Q: What does HSE06 give for Ag at an interstitial site in SrTiO glass (atomic ratio Sr:Ti:O = 20:20:60) (mean over sites) (remark: this method failed its lab check; a learned potential made the glass; only 3 of 6 sites gave a value)?
A: The effective electron–electron correlation energy U (charge state +1) is 3.02 eV and the effective electron–electron correlation energy U (charge state 0) is -0.11 eV.

Q: What does HSE06 give for holes trapped by the film itself in InO glass (atomic ratio In:O = 40:60) (mean over sites) (remark: this method failed its lab check; a learned potential made the glass)?
A: The effective electron–electron correlation energy U (charge state +1) is -1.03 eV.

Q: What does HSE06 give for a N interstitial in HfSiNO glass (atomic ratio Hf:Si:N:O = 18.2:18.2:18.2:45.5) (mean over sites) (remark: this method failed its lab check in oxides; a learned potential made the glass)?
A: The effective electron–electron correlation energy U (charge state 0) is 0.27 eV, the effective electron–electron correlation energy U (charge state -1) is 0.59 eV and the effective electron–electron correlation energy U (charge state -2) is -0.90 eV.

Q: What does HSE06 give for W substituting for Nb in NbO glass (atomic ratio Nb:O = 28.6:71.4) (mean over sites) (remark: this method failed its lab check; a learned potential made the glass; only 2 of 6 sites gave a value)?
A: The effective electron–electron correlation energy U (charge state 0) is 0.47 eV.